Simulation summary

## Ba₂ZrTiO₆ in Fm3̄m
LDA+U results
conventional cell volume (40 atoms): 531.3 Å³

## Mg₆RhSn₂ in P6̄2m
DFT (r2SCAN) results
conventional cell volume (Z = 1): 188.1 Å³